Computed values

NpOI in P4/nmm
functional: r2SCAN+D3(BJ)
volume of the conventional unit cell: 148.4 Å³
number of formula units Z: 2

Na2Pb3I8 in C2/m
functional: r2SCAN+rVV10
volume of the conventional unit cell: 1064 Å³
number of formula units Z: 2
volume per atom: 40.93 Å³

CaFe2Si3 in Cmcm
functional: DFT (r2SCAN)
volume of the conventional unit cell (Z = 4): 353.0 Å³

Si4GeC3 in Cm
functional: DFT (PBEsol)
volume of the conventional unit cell (Z = 2): 200.9 Å³
volume per atom: 12.56 Å³

antiperovskite Ni3ZnN
functional: DFT (PBEsol)
volume of the conventional unit cell: 51.08 Å³
number of atoms in the cell: 5

PtLiAgH2 in C2/c
functional: DFT (PBE)
volume of the conventional unit cell (20 atoms): 226.4 Å³

germanium(II) sulfide (GeS) in Amm2
functional: r2SCAN+rVV10
volume of the conventional unit cell: 256.3 Å³
number of atoms in the cell: 12

Mg2Ni3O8 in P63mc
functional: DFT (PBEsol)
volume of the conventional unit cell: 252.9 Å³
number of atoms in the cell: 26

YTlSe2 in R-3m
functional: DFT (PBEsol)
volume of the conventional unit cell (hexagonal axes): 331.9 Å³
number of formula units Z: 3

MnFe4Ni5 in P2/m
functional: MEAM (force field)
volume of the conventional unit cell (Z = 1): 115.4 Å³

MoZrTa2Si2 in Fmm2
functional: DFT (r2SCAN)
volume of the conventional unit cell (24 atoms): 392.4 Å³

OsIrB2 in Pmm2
functional: DFT (r2SCAN)
volume of the conventional unit cell: 42.00 Å³
number of formula units Z: 1

Mg5RhAg in P4/mmm
functional: DFT (LDA)
volume of the conventional unit cell (7 atoms): 130.4 Å³
volume per atom: 18.63 Å³

TiMo2AlCo8 in P3m1
functional: DFT (PBEsol)
volume of the conventional unit cell (Z = 1): 140.2 Å³

TaAg2Pt2 in Cm
functional: hybrid DFT (HSE06)
volume of the conventional unit cell: 162.1 Å³
number of atoms in the cell: 10
volume per atom: 16.21 Å³

Sr3Cd2As4 in C2/m
functional: r2SCAN+rVV10
volume of the conventional unit cell: 475.7 Å³
number of atoms in the cell: 18
volume per atom: 26.43 Å³

Al8As7Sb in Pmm2
functional: GFN1-xTB (tight binding)
volume of the conventional unit cell: 353.8 Å³
number of atoms in the cell: 16

AuRhO2 in P63/mmc
functional: DFT (PBEsol)
volume of the conventional unit cell (Z = 2): 99.58 Å³

Lu2ReRu3Al2 in Pn-3m
functional: DFT (r2SCAN)
volume of the conventional unit cell: 253.4 Å³
number of atoms in the cell: 16

Cu2MnTiO6 in P2/m
functional: r2SCAN+U
volume of the conventional unit cell: 102.3 Å³
number of formula units Z: 1

PdAuIn2 in Fm-3m
functional: DFT (PBEsol)
volume of the conventional unit cell (16 atoms): 292.4 Å³

Ta3Pb in P4/mmm
functional: PET-OMAD-S (machine-learned potential)
volume of the conventional unit cell: 76.26 Å³
number of formula units Z: 1

Hf2AgNi3Al2 in P-4m2
functional: HISS+SOC
volume of the conventional unit cell: 117.9 Å³
number of formula units Z: 1
volume per atom: 14.74 Å³

CsPbClI2 in Pmmm
functional: PET-OMat-S (machine-learned potential)
volume of the conventional unit cell: 228.7 Å³
number of atoms in the cell: 5
volume per atom: 45.75 Å³